Computed values

C4H5ErN2O7S (#14) / r²SCAN+rVV10 shifted to the HSE06 gap (remark: 4f levels left out) / energy at which direct absorption first reaches 1 per micrometre 4.90 eV / calculated onset–gap separation (E_onset − E_gap) 0.10 eV / energy at which direct absorption first reaches 10 per micrometre 4.95 eV / direct optical absorption coefficient α at λ = 589 nm 0.00 per μm / maximum theoretical PV efficiency for a 0.5-micrometer-thick absorber (direct absorption only) 0.0 %
TlGaSiF6 (P3m1) / r²SCAN shifted to the HSE06 gap+SOC / energy at which direct absorption first reaches 1 per micrometre 5.40 eV / calculated onset–gap separation (E_onset − E_gap) 0.02 eV / energy at which direct absorption first reaches 10 per micrometre 5.55 eV / direct optical absorption coefficient α at λ = 589 nm 0.00 per μm / maximum theoretical PV efficiency for a 0.5-micrometer-thick absorber (direct absorption only) 0.0 %
Cs2CdHfS4 (#70) / r²SCAN+rVV10 shifted to the HSE06 gap / energy at which direct absorption first reaches 1 per micrometre 4.55 eV / calculated onset–gap separation (E_onset − E_gap) 0.56 eV / energy at which direct absorption first reaches 10 per micrometre 4.69 eV / direct optical absorption coefficient α at λ = 589 nm 0.00 per μm / maximum theoretical PV efficiency for a 0.5-micrometer-thick absorber (direct absorption only) 0.0 %
VF3·3H2O (#160) / r²SCAN+U+rVV10 shifted to the HSE06 gap / energy at which direct absorption first reaches 1 per micrometre 6.29 eV / calculated onset–gap separation (E_onset − E_gap) 2.36 eV / energy at which direct absorption first reaches 10 per micrometre 6.40 eV / direct optical absorption coefficient α at λ = 589 nm 0.00 per μm / maximum theoretical PV efficiency for a 0.5-micrometer-thick absorber (direct absorption only) 0.0 %
KAgSc2Br8 (#10) / r²SCAN+rVV10 shifted to the HSE06 gap / energy at which direct absorption first reaches 1 per micrometre 3.74 eV / calculated onset–gap separation (E_onset − E_gap) 0.57 eV / energy at which direct absorption first reaches 10 per micrometre 3.82 eV / direct optical absorption coefficient α at λ = 589 nm 0.00 per μm / maximum theoretical PV efficiency for a 0.5-micrometer-thick absorber (direct absorption only) 0.9 %
AgAlP2S6 (#43) / r²SCAN shifted to the HSE06 gap / energy at which direct absorption first reaches 1 per micrometre 3.46 eV / calculated onset–gap separation (E_onset − E_gap) 0.30 eV / energy at which direct absorption first reaches 10 per micrometre 4.17 eV / direct optical absorption coefficient α at λ = 589 nm 0.00 per μm / maximum theoretical PV efficiency for a 0.5-micrometer-thick absorber (direct absorption only) 1.5 %
Na2Er2HfS6 (#12) / r²SCAN shifted to the HSE06 gap (remark: 4f levels left out) / energy at which direct absorption first reaches 1 per micrometre 3.60 eV / calculated onset–gap separation (E_onset − E_gap) 0.71 eV / energy at which direct absorption first reaches 10 per micrometre 3.81 eV / direct optical absorption coefficient α at λ = 589 nm 0.00 per μm / maximum theoretical PV efficiency for a 0.5-micrometer-thick absorber (direct absorption only) 0.8 %
Rb2NaCmF6 (I4/m) / r²SCAN shifted to the HSE06 gap / energy at which direct absorption first reaches 1 per micrometre 7.91 eV / calculated onset–gap separation (E_onset − E_gap) 1.82 eV / energy at which direct absorption first reaches 10 per micrometre 7.96 eV / direct optical absorption coefficient α at λ = 589 nm 0.00 per μm / maximum theoretical PV efficiency for a 0.5-micrometer-thick absorber (direct absorption only) 0.0 %
Pr2SbO5F (#14) / r²SCAN shifted to the HSE06 gap (remark: 4f levels left out) / energy at which direct absorption first reaches 1 per micrometre 5.84 eV / calculated onset–gap separation (E_onset − E_gap) 0.25 eV / energy at which direct absorption first reaches 10 per micrometre 6.06 eV / direct optical absorption coefficient α at λ = 589 nm 0.00 per μm / maximum theoretical PV efficiency for a 0.5-micrometer-thick absorber (direct absorption only) 0.0 %
Gd2NiO4 (#139) / r²SCAN+U shifted to the HSE06 gap / energy at which direct absorption first reaches 1 per micrometre 3.68 eV / calculated onset–gap separation (E_onset − E_gap) 0.95 eV / energy at which direct absorption first reaches 10 per micrometre 4.79 eV / direct optical absorption coefficient α at λ = 589 nm 0.00 per μm / maximum theoretical PV efficiency for a 0.5-micrometer-thick absorber (direct absorption only) 0.5 %
LaMoO4Cl (#12) / r²SCAN shifted to the HSE06 gap / energy at which direct absorption first reaches 1 per micrometre 4.71 eV / calculated onset–gap separation (E_onset − E_gap) 0.57 eV / energy at which direct absorption first reaches 10 per micrometre 5.19 eV / direct optical absorption coefficient α at λ = 589 nm 0.00 per μm / maximum theoretical PV efficiency for a 0.5-micrometer-thick absorber (direct absorption only) 0.0 %
Na2PuF6 (#71) / r²SCAN shifted to the HSE06 gap / energy at which direct absorption first reaches 1 per micrometre 4.08 eV / calculated onset–gap separation (E_onset − E_gap) 0.52 eV / energy at which direct absorption first reaches 10 per micrometre 6.77 eV / direct optical absorption coefficient α at λ = 589 nm 0.00 per μm / maximum theoretical PV efficiency for a 0.5-micrometer-thick absorber (direct absorption only) 0.0 %
CdB3O3(OH)5·H2O (#2) / r²SCAN+rVV10 shifted to the HSE06 gap / energy at which direct absorption first reaches 1 per micrometre 6.87 eV / calculated onset–gap separation (E_onset − E_gap) 0.48 eV / energy at which direct absorption first reaches 10 per micrometre 7.80 eV / direct optical absorption coefficient α at λ = 589 nm 0.00 per μm / maximum theoretical PV efficiency for a 0.5-micrometer-thick absorber (direct absorption only) 0.0 %
Li2Mn(SO4)2 (P21/c) / r²SCAN+U shifted to the HSE06 gap / energy at which direct absorption first reaches 1 per micrometre 6.55 eV / calculated onset–gap separation (E_onset − E_gap) 0.18 eV / energy at which direct absorption first reaches 10 per micrometre 8.05 eV / direct optical absorption coefficient α at λ = 589 nm 0.00 per μm / maximum theoretical PV efficiency for a 0.5-micrometer-thick absorber (direct absorption only) 0.0 %
BaHfBr6 (#12) / r²SCAN+rVV10 shifted to the HSE06 gap / energy at which direct absorption first reaches 1 per micrometre 4.30 eV / calculated onset–gap separation (E_onset − E_gap) 0.34 eV / energy at which direct absorption first reaches 10 per micrometre 4.47 eV / direct optical absorption coefficient α at λ = 589 nm 0.00 per μm / maximum theoretical PV efficiency for a 0.5-micrometer-thick absorber (direct absorption only) 0.0 %
LiPr2(CN2)2F3 (#15) / r²SCAN shifted to the HSE06 gap (remark: 4f levels left out) / energy at which direct absorption first reaches 1 per micrometre 5.47 eV / calculated onset–gap separation (E_onset − E_gap) 0.51 eV / energy at which direct absorption first reaches 10 per micrometre 5.74 eV / direct optical absorption coefficient α at λ = 589 nm 0.00 per μm / maximum theoretical PV efficiency for a 0.5-micrometer-thick absorber (direct absorption only) 0.0 %
RbKIn2Cl8 (#82) / r²SCAN+rVV10 shifted to the HSE06 gap / energy at which direct absorption first reaches 1 per micrometre 5.08 eV / calculated onset–gap separation (E_onset − E_gap) 0.03 eV / energy at which direct absorption first reaches 10 per micrometre 5.58 eV / direct optical absorption coefficient α at λ = 589 nm 0.00 per μm / maximum theoretical PV efficiency for a 0.5-micrometer-thick absorber (direct absorption only) 0.0 %
GaAlF6 (#148) / r²SCAN shifted to the HSE06 gap / energy at which direct absorption first reaches 1 per micrometre 9.27 eV / calculated onset–gap separation (E_onset − E_gap) 0.34 eV / energy at which direct absorption first reaches 10 per micrometre 9.61 eV / direct optical absorption coefficient α at λ = 589 nm 0.00 per μm / maximum theoretical PV efficiency for a 0.5-micrometer-thick absorber (direct absorption only) 0.0 %
Gd2SiO4Te (#57) / r²SCAN shifted to the HSE06 gap / energy at which direct absorption first reaches 1 per micrometre 2.83 eV / calculated onset–gap separation (E_onset − E_gap) 0.01 eV / energy at which direct absorption first reaches 10 per micrometre 3.89 eV / direct optical absorption coefficient α at λ = 589 nm 0.00 per μm / maximum theoretical PV efficiency for a 0.5-micrometer-thick absorber (direct absorption only) 6.5 %
Ca2CrO4(IO3)2·H2O (#14) / r²SCAN shifted to the HSE06 gap / energy at which direct absorption first reaches 1 per micrometre 4.26 eV / calculated onset–gap separation (E_onset − E_gap) 0.00 eV / energy at which direct absorption first reaches 10 per micrometre 4.35 eV / direct optical absorption coefficient α at λ = 589 nm 0.00 per μm / maximum theoretical PV efficiency for a 0.5-micrometer-thick absorber (direct absorption only) 0.0 %
RbCrSbCl6 (#5) / r²SCAN+U+rVV10 shifted to the HSE06 gap / energy at which direct absorption first reaches 1 per micrometre 3.41 eV / calculated onset–gap separation (E_onset − E_gap) 0.03 eV / energy at which direct absorption first reaches 10 per micrometre 5.04 eV / direct optical absorption coefficient α at λ = 589 nm 0.00 per μm / maximum theoretical PV efficiency for a 0.5-micrometer-thick absorber (direct absorption only) 0.4 %
Rb5PaO5 (C2/c) / r²SCAN shifted to the HSE06 gap / energy at which direct absorption first reaches 1 per micrometre 3.68 eV / calculated onset–gap separation (E_onset − E_gap) 0.62 eV / energy at which direct absorption first reaches 10 per micrometre 5.01 eV / direct optical absorption coefficient α at λ = 589 nm 0.00 per μm / maximum theoretical PV efficiency for a 0.5-micrometer-thick absorber (direct absorption only) 0.8 %
Rb3KTl4Cl8 (R-3m) / r²SCAN+rVV10 shifted to the HSE06 gap / energy at which direct absorption first reaches 1 per micrometre 4.73 eV / calculated onset–gap separation (E_onset − E_gap) 0.19 eV / energy at which direct absorption first reaches 10 per micrometre 5.24 eV / direct optical absorption coefficient α at λ = 589 nm 0.00 per μm / maximum theoretical PV efficiency for a 0.5-micrometer-thick absorber (direct absorption only) 0.0 %
Li2AlVO4 (P-1) / r²SCAN+U shifted to the HSE06 gap / energy at which direct absorption first reaches 1 per micrometre 3.01 eV / calculated onset–gap separation (E_onset − E_gap) 0.06 eV / energy at which direct absorption first reaches 10 per micrometre 3.01 eV / direct optical absorption coefficient α at λ = 589 nm 0.00 per μm / maximum theoretical PV efficiency for a 0.5-micrometer-thick absorber (direct absorption only) 4.1 %
C6H12CuN2O8 (Fdd2) / r²SCAN+rVV10 shifted to the HSE06 gap / energy at which direct absorption first reaches 1 per micrometre 4.53 eV / calculated onset–gap separation (E_onset − E_gap) 0.07 eV / energy at which direct absorption first reaches 10 per micrometre 4.63 eV / direct optical absorption coefficient α at λ = 589 nm 0.00 per μm / maximum theoretical PV efficiency for a 0.5-micrometer-thick absorber (direct absorption only) 0.0 %
K2Mn(OH)6 (#148) / r²SCAN+U shifted to the HSE06 gap / energy at which direct absorption first reaches 1 per micrometre 4.74 eV / calculated onset–gap separation (E_onset − E_gap) 0.13 eV / energy at which direct absorption first reaches 10 per micrometre 4.86 eV / direct optical absorption coefficient α at λ = 589 nm 0.00 per μm / maximum theoretical PV efficiency for a 0.5-micrometer-thick absorber (direct absorption only) 0.0 %
PbMn(SO4)2 (#96) / r²SCAN+U shifted to the HSE06 gap / energy at which direct absorption first reaches 1 per micrometre 5.69 eV / calculated onset–gap separation (E_onset − E_gap) 0.04 eV / energy at which direct absorption first reaches 10 per micrometre 6.53 eV / direct optical absorption coefficient α at λ = 589 nm 0.00 per μm / maximum theoretical PV efficiency for a 0.5-micrometer-thick absorber (direct absorption only) 0.0 %
Li2TlBiBr6 (R-3) / r²SCAN+rVV10 shifted to the HSE06 gap / energy at which direct absorption first reaches 1 per micrometre 3.61 eV / calculated onset–gap separation (E_onset − E_gap) 0.11 eV / energy at which direct absorption first reaches 10 per micrometre 3.96 eV / direct optical absorption coefficient α at λ = 589 nm 0.00 per μm / maximum theoretical PV efficiency for a 0.5-micrometer-thick absorber (direct absorption only) 0.9 %
CsK2GaBr4 (#63) / r²SCAN+rVV10 shifted to the HSE06 gap / energy at which direct absorption first reaches 1 per micrometre 3.73 eV / calculated onset–gap separation (E_onset − E_gap) 0.04 eV / energy at which direct absorption first reaches 10 per micrometre 3.78 eV / direct optical absorption coefficient α at λ = 589 nm 0.00 per μm / maximum theoretical PV efficiency for a 0.5-micrometer-thick absorber (direct absorption only) 0.5 %
SrBiF5 (#57) / r²SCAN shifted to the HSE06 gap+SOC / energy at which direct absorption first reaches 1 per micrometre 6.30 eV / calculated onset–gap separation (E_onset − E_gap) 0.03 eV / energy at which direct absorption first reaches 10 per micrometre 6.43 eV / direct optical absorption coefficient α at λ = 589 nm 0.00 per μm / maximum theoretical PV efficiency for a 0.5-micrometer-thick absorber (direct absorption only) 0.0 %
Sr3Co2O5Cl2 (#44) / r²SCAN+U shifted to the HSE06 gap / energy at which direct absorption first reaches 1 per micrometre 2.85 eV / calculated onset–gap separation (E_onset − E_gap) 0.21 eV / energy at which direct absorption first reaches 10 per micrometre 2.86 eV / direct optical absorption coefficient α at λ = 589 nm 0.00 per μm / maximum theoretical PV efficiency for a 0.5-micrometer-thick absorber (direct absorption only) 5.8 %
Zn2Mn(AsO4)2 (P-1) / r²SCAN+U shifted to the HSE06 gap / energy at which direct absorption first reaches 1 per micrometre 4.54 eV / calculated onset–gap separation (E_onset − E_gap) 1.47 eV / energy at which direct absorption first reaches 10 per micrometre 5.38 eV / direct optical absorption coefficient α at λ = 589 nm 0.00 per μm / maximum theoretical PV efficiency for a 0.5-micrometer-thick absorber (direct absorption only) 0.5 %